## LiCe3Pa3S8 in R-3m
DFT (r2SCAN) results
mean Bader basin volume (Li): 3.9 Å³
mean Bader basin volume (Ce): 21.1 Å³
mean Bader basin volume (Pa): 21.2 Å³
mean Bader basin volume (S): 28.2 Å³

## Mn1 Na2 Te2 in #72
r2SCAN + SOC results
magnetic anisotropy constant: 0.16 MJ/m³
magnetic anisotropy energy: 0.15 meV per magnetic atom

## PuRh3C in Pm-3m
DFT (r2SCAN) results
sizes of spin moments (with spin-orbit coupling, Pu): 4.45 μB
net spin moment (with spin-orbit coupling): 4.68 μB per formula unit

## La2 O4 Sr1 in #63
DFT (r2SCAN) results
gap slope with pressure: -39.1 meV/GPa
calculated gap slope with log volume: 3.89 eV
calculated least direct gap slope with log volume: 3.48 eV
hydrostatic bulk modulus: 99.4 GPa